Simulation summary

| Crystal | Symmetry | Functional | Result |
|---|---|---|---|
| Cu2GeSe3 | Cc, no. 9 | r2SCAN | single-axis rms displacement u_rms (Cu, 298 K) 0.130 Å; single-axis rms displacement u_rms (Ge, 298 K) 0.098 Å; single-axis rms displacement u_rms (Se, 298 K) 0.102 Å |
| Ba2Mn3As2O2 | I4/mmm | r2SCAN | single-axis rms displacement u_rms (Ba, 298 K) 0.087 Å; single-axis rms displacement u_rms (Mn, 298 K) 0.094 Å; single-axis rms displacement u_rms (As, 298 K) 0.088 Å; single-axis rms displacement u_rms (O, 298 K) 0.099 Å |
| Sr3ScIrO6 | R-3c | r2SCAN | single-axis rms displacement u_rms (Sr, 298 K) 0.074 Å; single-axis rms displacement u_rms (Sc, 298 K) 0.064 Å; single-axis rms displacement u_rms (Ir, 298 K) 0.054 Å; single-axis rms displacement u_rms (O, 298 K) 0.080 Å |
| Ni3Te2 | P21/m | r2SCAN | single-axis rms displacement u_rms (Ni, 298 K) 0.098 Å; single-axis rms displacement u_rms (Te, 298 K) 0.085 Å |
| BaCo2V2O8 | I41/acd, no. 142 | r2SCAN+U | single-axis rms displacement u_rms (Ba, 298 K) 0.092 Å; single-axis rms displacement u_rms (Co, 298 K) 0.077 Å; single-axis rms displacement u_rms (V, 298 K) 0.070 Å; single-axis rms displacement u_rms (O, 298 K) 0.090 Å |
| BaNb7O9 | P4/mmm, no. 123 | r2SCAN | single-axis rms displacement u_rms (Ba, 298 K) 0.081 Å; single-axis rms displacement u_rms (Nb, 298 K) 0.052 Å; single-axis rms displacement u_rms (O, 298 K) 0.069 Å |
| MgGaAlTe4 | I-4 | r2SCAN+rVV10 | single-axis rms displacement u_rms (Mg, 298 K) 0.132 Å; single-axis rms displacement u_rms (Ga, 298 K) 0.116 Å; single-axis rms displacement u_rms (Al, 298 K) 0.120 Å; single-axis rms displacement u_rms (Te, 298 K) 0.118 Å |
| cubic Laves phase HfNi2 | - | r2SCAN | single-axis rms displacement u_rms (Hf, 298 K) 0.118 Å; single-axis rms displacement u_rms (Ni, 298 K) 0.075 Å |
| Ba3CrNb2O9 | P-3m1, no. 164 | r2SCAN+U | single-axis rms displacement u_rms (Ba, 298 K) 0.072 Å; single-axis rms displacement u_rms (Cr, 298 K) 0.055 Å; single-axis rms displacement u_rms (Nb, 298 K) 0.053 Å; single-axis rms displacement u_rms (O, 298 K) 0.075 Å |
| Tl2TeI2Cl4 | I4/m, no. 87 | r2SCAN+rVV10 | single-axis rms displacement u_rms (Tl, 298 K) 0.228 Å; single-axis rms displacement u_rms (Te, 298 K) 0.140 Å; single-axis rms displacement u_rms (I, 298 K) 0.169 Å; single-axis rms displacement u_rms (Cl, 298 K) 0.192 Å |
| La4MnOS6 | P63mc, no. 186 | r2SCAN | single-axis rms displacement u_rms (La, 298 K) 0.118 Å; single-axis rms displacement u_rms (Mn, 298 K) 0.125 Å; single-axis rms displacement u_rms (O, 298 K) 0.091 Å; single-axis rms displacement u_rms (S, 298 K) 0.115 Å |
| Rb4La3YS8 | R-3m, no. 166 | r2SCAN+rVV10 | single-axis rms displacement u_rms (Rb, 298 K) 0.128 Å; single-axis rms displacement u_rms (La, 298 K) 0.090 Å; single-axis rms displacement u_rms (Y, 298 K) 0.091 Å; single-axis rms displacement u_rms (S, 298 K) 0.100 Å |
| RbZn4As2P | P4/mmm, no. 123 | r2SCAN | single-axis rms displacement u_rms (Rb, 298 K) 0.153 Å; single-axis rms displacement u_rms (Zn, 298 K) 0.130 Å; single-axis rms displacement u_rms (As, 298 K) 0.110 Å; single-axis rms displacement u_rms (P, 298 K) 0.119 Å |
| Cs2SnSe3 | C2/m, no. 12 | r2SCAN+rVV10 | single-axis rms displacement u_rms (Cs, 298 K) 0.195 Å; single-axis rms displacement u_rms (Sn, 298 K) 0.151 Å; single-axis rms displacement u_rms (Se, 298 K) 0.189 Å |
| cobalt blue (CoAl2O4) | - | r2SCAN+U | single-axis rms displacement u_rms (Co, 298 K) 0.063 Å; single-axis rms displacement u_rms (Al, 298 K) 0.058 Å; single-axis rms displacement u_rms (O, 298 K) 0.063 Å |
| Mg3(BO3)(OH)3 | P63/m, no. 176 | r2SCAN | single-axis rms displacement u_rms (Mg, 298 K) 0.074 Å; single-axis rms displacement u_rms (H, 298 K) 0.169 Å; single-axis rms displacement u_rms (B, 298 K) 0.067 Å; single-axis rms displacement u_rms (O, 298 K) 0.079 Å |
| GeSb2Te4 | R3m, no. 160 | r2SCAN+rVV10 | single-axis rms displacement u_rms (Ge, 298 K) 0.125 Å; single-axis rms displacement u_rms (Sb, 298 K) 0.128 Å; single-axis rms displacement u_rms (Te, 298 K) 0.112 Å |
| InGa3N4 | Cm, no. 8 | r2SCAN | single-axis rms displacement u_rms (In, 298 K) 0.064 Å; single-axis rms displacement u_rms (Ga, 298 K) 0.061 Å; single-axis rms displacement u_rms (N, 298 K) 0.066 Å |
| CuAuIn2Te4 | I-42m, no. 121 | r2SCAN+rVV10 | single-axis rms displacement u_rms (Cu, 298 K) 0.149 Å; single-axis rms displacement u_rms (Au, 298 K) 0.207 Å; single-axis rms displacement u_rms (In, 298 K) 0.127 Å; single-axis rms displacement u_rms (Te, 298 K) 0.124 Å |
| wurtzite MgTe | P63mc, no. 186 | r2SCAN+rVV10 | single-axis rms displacement u_rms (Mg, 298 K) 0.143 Å; single-axis rms displacement u_rms (Te, 298 K) 0.131 Å |
| La3YO6 | Ia-3, no. 206 | r2SCAN | single-axis rms displacement u_rms (La, 298 K) 0.070 Å; single-axis rms displacement u_rms (Y, 298 K) 0.071 Å; single-axis rms displacement u_rms (O, 298 K) 0.086 Å |
| Na2PdC2 | P-3m1, no. 164 | r2SCAN | single-axis rms displacement u_rms (Na, 298 K) 0.160 Å; single-axis rms displacement u_rms (Pd, 298 K) 0.127 Å; single-axis rms displacement u_rms (C, 298 K) 0.123 Å |
| C8H14O12Sr2 | P21/c | r2SCAN+rVV10 | single-axis rms displacement u_rms (Sr, 298 K) 0.102 Å; single-axis rms displacement u_rms (H, 298 K) 0.187 Å; single-axis rms displacement u_rms (C, 298 K) 0.107 Å; single-axis rms displacement u_rms (O, 298 K) 0.140 Å |
| Zn2SnSe4 | I-42m, no. 121 | r2SCAN+rVV10 | single-axis rms displacement u_rms (Zn, 298 K) 0.117 Å; single-axis rms displacement u_rms (Sn, 298 K) 0.103 Å; single-axis rms displacement u_rms (Se, 298 K) 0.105 Å |